Crystal  Space group  System  Functional  Remark  Result
In3Al5O12  Ia-3d  -  HSE06+D3  -  calculated band gap 4.5 eV
Ta4CoAs  I422  -  r²SCAN  -  rigidity modulus 128 GPa; elastic modulus (E) 324 GPa; Poisson ratio 0.26; density 14.9 g cm⁻³; bulk modulus B 226 GPa; AU 0.02
Hf3Cu4Si2  P-62m  -  r²SCAN  -  principal component of the electric field gradient at the hafnium site -8.54 ×10²¹ V/m²; ηQ(Hf) 0.26; Hf quadrupolar coupling constant CQ (absolute value) 696 MHz; frequency of the uppermost Hf NQR line 148 MHz; principal component of the electric field gradient at the silicon site -1.56 ×10²¹ V/m²; ηQ(Si) 0.00
Ag2ZnGeSeS3  Cm  temperature: 300, mass of: Ag, mass: 180.0  Boltzmann equation in r²SCAN, with Ag's mass set to 180  -  relative coherence contribution to the lattice thermal conductivity at 300 K (BTE, r2SCAN, one element's mass changed) 16.10 %; four-phonon contribution to the total scattering rate of heat-carrying phonons at 300 K with one element's mass modified (BTE, r2SCAN) 24.0 %; Λ50 at 300 K (phonon BTE, r2SCAN, mass of one element changed) 5.0 nm; a-axis lattice thermal conductivity κ_lat at 300 K with mass substitution on one element (r2SCAN, phonon BTE) 1.02 W m⁻¹ K⁻¹; b-direction κph at 300 K from the Peierls–Boltzmann equation at the r²SCAN level, with one element assigned a different atomic mass 1.07 W m⁻¹ K⁻¹; κL along c at 300 K (r2SCAN BTE, mass of one atomic species changed) 0.64 W m⁻¹ K⁻¹
MnPtO4  C2/m  -  vdW-DF2  -  magnetic moment per atom 0.5 μB/atom
Li13Mn4(PO4)3P4  I-42m  -  HSE06  -  highest magnetic moment on any atom 4.17 μB; Js 0.00 T; E(lowest non-FM order) − E(FM) -377 meV per magnetic atom
Sc3RuGe3  C2/m  -  r²SCAN  -  λ at the reflectance dip 700 nm; reflectance R(λ_dip) 41 %
Ni5Pt3  Cmmm  -  r²SCAN  -  mean atoms-in-molecules (AIM) basin volume for Ni 10.2 Å³; mean atoms-in-molecules (AIM) basin volume for Pt 16.4 Å³
ZnCoSi2O6  C2/c  -  r²SCAN+U shifted to the HSE06 gap  -  threshold energy for direct absorption of 1 per micrometer 4.79 eV; calculated absorption onset relative to the band gap 0.20 eV; threshold energy for direct absorption of 10 per micrometer 6.45 eV; direct absorption coefficient at 589 nm 0.00 per μm; ideal PCE at 0.5 μm absorber thickness (direct transitions only) 0.0 %
GeSbSe3  R-3  uniaxial [1-100] strain of +1%  rVV10  -  lowest optical phonon frequency at Γ (imaginary shown as negative) 35.11 1/cm
Nb2W2CN2  Imm2  -  HSE06  -  formation energy -0.5 eV/atom
Ti1.5Mn1.5AlC  Pm-3m  random mixed crystal  r²SCAN  -  atomic volume 14 A^3/atom
Sr2LaTaO6  C2/m  on the lattice of Ba2LaTaO6  HSE06+BSE  doubtful  binding energy of the lowest zero-momentum exciton 0.748 eV; energy of the first bright exciton 4.769 eV; refractive index at 589 nm including excitonic effects 2.135
Pb2(SeO4)F2  C2/c  -  r²SCAN  -  bulk modulus K 64 GPa
BaPdAuGa2  P4/nmm  -  r²SCAN  -  Ga 4s orbital occupancy per atom 1.5; occupied Ga 4s band center relative to the Fermi level -6.13 eV; Ga 4p orbital occupancy per atom 2.3; occupied Ga 4p band center relative to the Fermi level -2.74 eV
FeSi4P4  P1  O on P's site, site 1a at 0.76 0.64 0.56, in the growth that favours it most  r²SCAN with HSE06 band edges  -  formation energy in the +1 charge state with the Fermi level at the valence band maximum 1.45 eV; formation energy in the 0 charge state with the Fermi level at the valence band maximum 2.84 eV; formation energy in the -1 charge state with the Fermi level at the valence band maximum 4.36 eV
rhombohedral CsGeI3(11-20) with a cubic ScPt3(100) overlayer  -  -  r²SCAN+rVV10 with HSE06 band edges  this method failed a lab check: a barrier's change between two metals on one substrate  ΦBn 1.03 eV; ΦBp 0.0355 eV
NiPd5In2  P4/mmm  j: 0.1, double counting: following, kelvin: 600  PBEsol+DMFT at 600 K with J = 0.1 eV, paramagnetic  -  gap in the paramagnetic DMFT spectral function 0.0 eV; largest PM-state long-lived site magnetic moment along one axis calculated with DMFT 0.80 μB; largest unscreened (instantaneous) local moment along one axis within DMFT 1.08 μB
Ba2MgBi2  Cmc21  positive charge carriers (holes)  HSE06 + SOC  -  Seebeck coefficient α for a doping density of 1e+18/cm³ at 600 K 469 μV K⁻¹; Seebeck coefficient α for a doping density of 1e+19/cm³ at 600 K 322 μV K⁻¹; Seebeck coefficient α for a doping density of 1e+20/cm³ at 600 K 156 μV K⁻¹; Seebeck coefficient α for a doping density of 1e+21/cm³ at 600 K 32 μV K⁻¹
Ca3La2Fe2Nb2As2N6S  I4/mmm  double counting: fixed, bands: r2scan, kelvin: 600  r²SCAN+DMFT at 600 K with a fixed double counting, paramagnetic  -  gap in the paramagnetic DMFT spectral function 0.0 eV; largest PM-state long-lived site magnetic moment along one axis calculated with DMFT 1.06 μB; largest unscreened (instantaneous) local moment along one axis within DMFT 2.12 μB
TaIr2Ge2  Pnnm  -  r²SCAN  -  orbital-resolved DOS at EF for Ta 5d (eV⁻¹ per Ta atom) 0.91; orbital-resolved DOS at EF for Ir 5d (eV⁻¹ per Ir atom) 0.38; orbital-resolved DOS at EF for Ge 4s (eV⁻¹ per Ge atom) 0.018; orbital-resolved DOS at EF for Ge 4p (eV⁻¹ per Ge atom) 0.12
Ba2In3Bi5  Ibam  -  r²SCAN+rVV10  -  formation energy -0.4 eV/atom
Sc10C3Sb4  I4/mmm  -  r²SCAN  -  resistivity–mean free path product along the worst axis 47.7 ×10⁻¹⁶ Ω m²
Fr2NaScBr6  Fm-3m  -  r²SCAN+rVV10  -  electron band mass 3.60 m_0
Pm-3m Ba3SnO(100) on Cmm2 V2MoO8(010)  -  -  r²SCAN+rVV10  this method failed a lab check: work of separation  work of separation per unit area 3.13 J/m^2
PtBr4  P2/c  -  r²SCAN + SOC  -  valence-band spin splitting 0.00 meV; valence-band spin-splitting strength αv 0.00 eV Å; conduction-band spin splitting Δc 0.00 meV; linear spin-splitting coefficient of the conduction band 0.00 eV Å
SrAg2GeSe2S2  C2  -  r²SCAN  -  E above hull 8 meV/atom; cohesive energy 3.63 eV/atom; density 5.13 g cm⁻³
CrAlB  Cmcm  -  r²SCAN  -  bulk modulus K 206 GPa
CO2  Ibam  -  GGA-PBEsol  -  formation energy -0.8 eV/atom
HfTeHBr  Cm  -  rVV10  -  calculated band gap 1.4 eV
CsRbCa2P2  P4mm  -  r²SCAN+D3(BJ)  -  calculated band gap 2.0 eV
LaCoGe  Pnma  -  r²SCAN  -  resistivity–mean free path product along the worst axis 48.4 ×10⁻¹⁶ Ω m²